Crystal, Space group, Functional, Result
Cd3S4TeZn2, R3m, PET-OMat-S+D3(BJ) (machine-learned potential), unit cell volume (hexagonal axes) 736.8 Å³; number of formula units Z 3
MgGeO3, R32, r2SCAN+rVV10, "cell volume (hexagonal axes, 30 atoms) 286.0 Å³"
Hf2ZrVN2 (hafnium zirconium vanadium nitride), Pm, SevenNet-l3i5 (machine-learned potential), unit cell volume 86.04 Å³; number of atoms in the cell 6; volume per atom 14.34 Å³
NbO14Sb3Sr4, Cm, PBEsol, unit-cell volume 617.0 Å³; number of atoms in the cell 44
InGaNAs, R3m, HSE06, "volume of the unit cell (hexagonal axes, 24 atoms) 457.0 Å³"
Mg6SnSiNF, F-43m, r2SCAN+SOC, unit cell volume 655.8 Å³; number of formula units Z 4
AuC2GeHf4, P-6m2, r2SCAN, unit-cell volume (8 atoms) 128.9 Å³
ilmenite-type MgO3Si, -, rigid-ion Morse (force field), "unit cell volume (hexagonal axes, Z = 6) 277.7 Å³"
Y3PdAg2, P4/mmm, PBEsol, unit cell volume 133.4 Å³; number of atoms in the cell 6; volume per atom 22.23 Å³
Sn4SSeTe2, R-3m, PBEsol, "conventional cell volume (hexagonal axes, 24 atoms) 668.1 Å³; volume per atom 27.84 Å³"
Pb15TcO16 (lead technetium oxide), I4mm, r2SCAN, unit cell volume (Z = 2) 1353 Å³
EuIrSn2, Cmcm, r2SCAN, volume of the conventional unit cell 370.6 Å³; number of atoms in the cell 16; volume per atom 23.16 Å³